Formula; Symmetry; Theory; Remark; Volume of the conventional unit cell [Å³]; Number of atoms in the cell; Volume per atom [Å³]
Sc2Co2MnRuGe4; C222; MACE-MPA-0 (machine-learned potential); not the ground state; 314.7; 20; 15.74